| Crystal | Symmetry | Functional | K0 [GPa] |
|---|---|---|---|
| C28H26Si2 | P-1 | r2SCAN+rVV10 | 10 |
| Nb2Se | P4/nmm | r²SCAN | 64 |
| Ti6VTe2 | P-62m | r²SCAN | 114 |
| MnFeCo6 | Amm2 | r²SCAN | 191 |